Computed values

Q: What does DFT-LDA give for Ag2O (silver oxide) [#164] (on the lattice of Ti2O)?
A: The mean density of states in a window of roughly ±0.2 eV centred on EF is 0.500 states/eV per atom and the avg. Fermi velocity vF is 4.906 10⁵ m/s.

Q: What does DFT (PBE) give for Bi1 H2 U2 [#139]?
A: The cell volume per atom is 17.3 A^3/atom.